Computed values

DFT-r2SCAN run on Hf2Co3Ga4 (space group Fmmm) finished: quadrupole coupling size (Ga) = 25.7 MHz, highest NQR line (Ga) = 13.5 MHz
DFT-r2SCAN run on GeSiZr (space group Cmcm) finished: quadrupole coupling size (Ge) = 58.1 MHz, highest NQR line (Ge) = 9.68 MHz, field gradient Vzz (Si) = 3.00 ×10²¹ V/m², field gradient's asymmetry (Si) = 0.68
DFT-r2SCAN run on As₂LaRh₅Sr (space group P4/mmm) finished: quadrupole coupling size (La) = 26.9 MHz, highest NQR line (La) = 5.77 MHz, field gradient Vzz (As) = 13.8 ×10²¹ V/m², field gradient's asymmetry (As) = 0.00, quadrupole coupling size (As) = 104 MHz, highest NQR line (As) = 51.8 MHz
DFT-r2SCAN run on ZrNi2Ga3 (space group P6/mmm) finished: quadrupole coupling size (Ni) = 2.39 MHz, highest NQR line (Ni) = 1.20 MHz, field gradient Vzz (Ga) = -6.73 ×10²¹ V/m², field gradient's asymmetry (Ga) = 0.35, quadrupole coupling size (Ga) = 27.8 MHz, highest NQR line (Ga) = 14.2 MHz
DFT-r2SCAN run on La2Ni3RuP4 (space group P-4m2) finished: quadrupole coupling size (Ru) = 88.4 MHz, highest NQR line (Ru) = 26.5 MHz
r2SCAN+U run on Ba2NiTe4O10Cl2 (space group P-1) finished: quadrupole coupling size (Ni) = 24.2 MHz, highest NQR line (Ni) = 12.6 MHz, field gradient Vzz (Cl) = 5.18 ×10²¹ V/m², field gradient's asymmetry (Cl) = 0.23, quadrupole coupling size (Cl) = 10.2 MHz, highest NQR line (Cl) = 5.16 MHz
r2SCAN+U+rVV10 run on BSCCO-2212 (Bi₂CaCu₂O₈Sr₂) (space group Ccc2) finished: quadrupole coupling size (Ca) = 1.31 MHz, highest NQR line (Ca) = 0.280 MHz, field gradient Vzz (Bi) = -79.5 ×10²¹ V/m², field gradient's asymmetry (Bi) = 0.37, quadrupole coupling size (Bi) = 811 MHz, highest NQR line (Bi) = 134 MHz
r2SCAN+U run on NaCeCu2Cl8 (space group P-1) finished: quadrupole coupling size (Cu) = 51.3 MHz, highest NQR line (Cu) = 26.0 MHz